DFT results

tetragonal Pd3Ga [I4/mmm] by DFT-PBE => unit cell volume (Z = 2) 120.8 Å³, volume per atom 15.10 Å³
orthorhombic HTeO3 [Pna21] by r2SCAN+D4 => unit cell volume (40 atoms) 459.2 Å³
orthorhombic PdNiAg2 [Pmmm] by RPBE => cell volume (Z = 1) 63.96 Å³
monoclinic Li2AlCrS4 [P2/c] by DFT-PBE => unit cell volume (16 atoms) 254.6 Å³
orthorhombic FeB [Cmcm] by DFT-PBE => cell volume V (8 atoms) 64.12 Å³
orthorhombic ZrIBr2 [Cmcm] by r2SCAN+D3(BJ) => unit cell volume (Z = 4) 540.0 Å³
orthorhombic LuYAl2O6 [Pmn21] by DFT-HSE06 => volume of the unit cell 200.6 Å³, number of atoms in the cell 20
hexagonal YScCSe [P63mc] by PET-MAD-S 1.6 (machine-learned potential) => cell volume (8 atoms) 146.8 Å³, volume per atom 18.35 Å³